DFT results

We ran r2SCAN + SOC on n-type carriers in indium orthotantalate (InTaO$_4$) in Cmmm, no. 65 and found that its absolute Seebeck coefficient S(T = 600 K) at doping level N = 1e+18 cm⁻³ is -572 μV K⁻¹, its absolute Seebeck coefficient S(T = 600 K) at doping level N = 1e+19 cm⁻³ is -375 μV K⁻¹, its absolute Seebeck coefficient S(T = 600 K) at doping level N = 1e+20 cm⁻³ is -193 μV K⁻¹ and its absolute Seebeck coefficient S(T = 600 K) at doping level N = 1e+21 cm⁻³ is -86 μV K⁻¹.
When hole-type charge carriers in Ca$_4$SbPO in I4mm, no. 107 is calculated with HSE06 + SOC, the absolute Seebeck coefficient S(T = 600 K) at doping level N = 1e+18 cm⁻³ is 539 μV K⁻¹, the absolute Seebeck coefficient S(T = 600 K) at doping level N = 1e+19 cm⁻³ is 345 μV K⁻¹, the absolute Seebeck coefficient S(T = 600 K) at doping level N = 1e+20 cm⁻³ is 181 μV K⁻¹ and the absolute Seebeck coefficient S(T = 600 K) at doping level N = 1e+21 cm⁻³ is 81 μV K⁻¹.
When hole-type charge carriers in PdSrTeO$_6$ in P312, no. 149 is calculated with r2SCAN + SOC, the absolute Seebeck coefficient S(T = 600 K) at doping level N = 1e+18 cm⁻³ is 773 μV K⁻¹, the absolute Seebeck coefficient S(T = 600 K) at doping level N = 1e+19 cm⁻³ is 575 μV K⁻¹, the absolute Seebeck coefficient S(T = 600 K) at doping level N = 1e+20 cm⁻³ is 378 μV K⁻¹ and the absolute Seebeck coefficient S(T = 600 K) at doping level N = 1e+21 cm⁻³ is 192 μV K⁻¹.
When holes in orthorhombic K2ZnSi2O6 in C2221, orthorhombic is calculated with r2SCAN + SOC (remark: The holes are so heavy that they may hop rather than move in bands, which the calculation assumes), the absolute Seebeck coefficient S(T = 600 K) at doping level N = 1e+18 cm⁻³ is 818 μV K⁻¹, the absolute Seebeck coefficient S(T = 600 K) at doping level N = 1e+19 cm⁻³ is 619 μV K⁻¹, the absolute Seebeck coefficient S(T = 600 K) at doping level N = 1e+20 cm⁻³ is 421 μV K⁻¹ and the absolute Seebeck coefficient S(T = 600 K) at doping level N = 1e+21 cm⁻³ is 225 μV K⁻¹.
When hole-type charge carriers in HgAg$_2$GeSeS$_3$ in Cm, no. 8 is calculated with HSE06 + SOC, the absolute Seebeck coefficient S(T = 600 K) at doping level N = 1e+18 cm⁻³ is 700 μV K⁻¹, the absolute Seebeck coefficient S(T = 600 K) at doping level N = 1e+19 cm⁻³ is 502 μV K⁻¹, the absolute Seebeck coefficient S(T = 600 K) at doping level N = 1e+20 cm⁻³ is 309 μV K⁻¹ and the absolute Seebeck coefficient S(T = 600 K) at doping level N = 1e+21 cm⁻³ is 134 μV K⁻¹.
We ran r2SCAN + SOC on n-type carriers in TiLa$_4$O$_4$Se$_4$ in C2/m, no. 12 (remark: The undoped crystal's own electrons and holes change the coefficient by 10 μV/K or more up to 10¹⁸ per cm³ at 600 K and up to 10¹⁹ at 900 K, and the second set's often at heavier doping and lower temperature too. Those values hang on the gap, and on giving electrons and holes the same relaxation time. r2SCAN usually makes a gap too narrow. HSE06 gives these bands a gap of 1.42 eV) and found that its absolute Seebeck coefficient S(T = 600 K) at doping level N = 1e+19 cm⁻³ is -447 μV K⁻¹, its absolute Seebeck coefficient S(T = 600 K) at doping level N = 1e+20 cm⁻³ is -246 μV K⁻¹ and its absolute Seebeck coefficient S(T = 600 K) at doping level N = 1e+21 cm⁻³ is -29 μV K⁻¹.
When n-type carriers in Bi$_2$Ge$_3$O$_9$ in P6$_3$/m, no. 176 is calculated with HSE06 + SOC, the absolute Seebeck coefficient S(T = 600 K) at doping level N = 1e+18 cm⁻³ is -651 μV K⁻¹, the absolute Seebeck coefficient S(T = 600 K) at doping level N = 1e+19 cm⁻³ is -453 μV K⁻¹, the absolute Seebeck coefficient S(T = 600 K) at doping level N = 1e+20 cm⁻³ is -264 μV K⁻¹ and the absolute Seebeck coefficient S(T = 600 K) at doping level N = 1e+21 cm⁻³ is -101 μV K⁻¹.
When holes in Ru2As3P in Pm is calculated with r2SCAN + SOC (remark: The undoped crystal's own electrons and holes change the coefficient by 10 μV/K or more up to 10¹⁸ per cm³ at 600 K and up to 10²⁰ at 900 K, and the second set's often at heavier doping and lower temperature too. Those values hang on the gap, and on giving electrons and holes the same relaxation time. r2SCAN usually makes a gap too narrow. HSE06 gives these bands a gap of 0.84 eV), the absolute Seebeck coefficient S(T = 600 K) at doping level N = 1e+18 cm⁻³ is 350 μV K⁻¹, the absolute Seebeck coefficient S(T = 600 K) at doping level N = 1e+19 cm⁻³ is 417 μV K⁻¹, the absolute Seebeck coefficient S(T = 600 K) at doping level N = 1e+20 cm⁻³ is 252 μV K⁻¹ and the absolute Seebeck coefficient S(T = 600 K) at doping level N = 1e+21 cm⁻³ is 135 μV K⁻¹.
We ran r2SCAN + SOC on n-type carriers in CuSrAs in P6$_3$/mmc, no. 194 (remark: The undoped crystal's own electrons and holes change the coefficient by 10 μV/K or more up to 10¹⁹ per cm³ at 300 K, up to 10²⁰ at 600 K and up to 10²⁰ at 900 K, and the second set's often at heavier doping and lower temperature too. Those values, of which some even have their sign reversed, hang on the gap, and on giving electrons and holes the same relaxation time. r2SCAN usually makes a gap too narrow. HSE06 gives these bands a gap of 0.49 eV) and found that its absolute Seebeck coefficient S(T = 600 K) at doping level N = 1e+18 cm⁻³ is 54 μV K⁻¹, its absolute Seebeck coefficient S(T = 600 K) at doping level N = 1e+20 cm⁻³ is -191 μV K⁻¹ and its absolute Seebeck coefficient S(T = 600 K) at doping level N = 1e+21 cm⁻³ is -107 μV K⁻¹.
When n-type carriers in As$_2$Se$_2$S in C2/m, no. 12 is calculated with r2SCAN + SOC (remark: The undoped crystal's own electrons and holes change the coefficient by 10 μV/K or more up to 10¹⁸ per cm³ at 900 K, and the second set's often at heavier doping and lower temperature too. Those values hang on the gap, and on giving electrons and holes the same relaxation time. r2SCAN usually makes a gap too narrow. HSE06 gives these bands a gap of 1.08 eV), the absolute Seebeck coefficient S(T = 600 K) at doping level N = 1e+18 cm⁻³ is -526 μV K⁻¹, the absolute Seebeck coefficient S(T = 600 K) at doping level N = 1e+19 cm⁻³ is -331 μV K⁻¹, the absolute Seebeck coefficient S(T = 600 K) at doping level N = 1e+20 cm⁻³ is -157 μV K⁻¹ and the absolute Seebeck coefficient S(T = 600 K) at doping level N = 1e+21 cm⁻³ is -56 μV K⁻¹.
We ran r2SCAN + SOC on n-type carriers in CuAu-ordered Ga$_{0.5}$Al$_{0.5}$N in P$\bar{4}$m2, no. 115 and found that its absolute Seebeck coefficient S(T = 600 K) at doping level N = 1e+18 cm⁻³ is -415 μV K⁻¹, its absolute Seebeck coefficient S(T = 600 K) at doping level N = 1e+19 cm⁻³ is -224 μV K⁻¹ and its absolute Seebeck coefficient S(T = 600 K) at doping level N = 1e+20 cm⁻³ is -79 μV K⁻¹.
When n-type carriers in potassium tetrasilicate (K$_2$Si$_4$O$_9$) in P6$_3$/m, no. 176 is calculated with HSE06 + SOC, the absolute Seebeck coefficient S(T = 600 K) at doping level N = 1e+18 cm⁻³ is -483 μV K⁻¹, the absolute Seebeck coefficient S(T = 600 K) at doping level N = 1e+19 cm⁻³ is -287 μV K⁻¹ and the absolute Seebeck coefficient S(T = 600 K) at doping level N = 1e+20 cm⁻³ is -116 μV K⁻¹.
We ran HSE06 + SOC on hole-type charge carriers in SnCa$_5$S$_6$ in C2/m, no. 12 and found that its absolute Seebeck coefficient S(T = 600 K) at doping level N = 1e+18 cm⁻³ is 740 μV K⁻¹, its absolute Seebeck coefficient S(T = 600 K) at doping level N = 1e+19 cm⁻³ is 541 μV K⁻¹, its absolute Seebeck coefficient S(T = 600 K) at doping level N = 1e+20 cm⁻³ is 343 μV K⁻¹ and its absolute Seebeck coefficient S(T = 600 K) at doping level N = 1e+21 cm⁻³ is 145 μV K⁻¹.
We ran r2SCAN + SOC on electrons in In4As3P in P-43m (remark: The undoped crystal's own electrons and holes change the coefficient by 10 μV/K or more up to 10¹⁸ per cm³ at 900 K, and the second set's often at heavier doping and lower temperature too. Those values hang on the gap, and on giving electrons and holes the same relaxation time. r2SCAN usually makes a gap too narrow. HSE06 gives these bands a gap of 0.57 eV) and found that its absolute Seebeck coefficient S(T = 600 K) at doping level N = 1e+18 cm⁻³ is -164 μV K⁻¹ and its absolute Seebeck coefficient S(T = 600 K) at doping level N = 1e+19 cm⁻³ is -69 μV K⁻¹.
We ran r2SCAN + SOC on hole-type charge carriers in indium(II) sulfide (InS) in P$\bar{6}$m2, no. 187 and found that its absolute Seebeck coefficient S(T = 600 K) at doping level N = 1e+18 cm⁻³ is 554 μV K⁻¹, its absolute Seebeck coefficient S(T = 600 K) at doping level N = 1e+19 cm⁻³ is 357 μV K⁻¹ and its absolute Seebeck coefficient S(T = 600 K) at doping level N = 1e+20 cm⁻³ is 172 μV K⁻¹.
We ran r2SCAN + SOC on hole-type charge carriers in In$_2$ZnSe$_2$S$_2$ in P1, no. 1 and found that its absolute Seebeck coefficient S(T = 600 K) at doping level N = 1e+18 cm⁻³ is 618 μV K⁻¹, its absolute Seebeck coefficient S(T = 600 K) at doping level N = 1e+19 cm⁻³ is 422 μV K⁻¹, its absolute Seebeck coefficient S(T = 600 K) at doping level N = 1e+20 cm⁻³ is 241 μV K⁻¹ and its absolute Seebeck coefficient S(T = 600 K) at doping level N = 1e+21 cm⁻³ is 112 μV K⁻¹.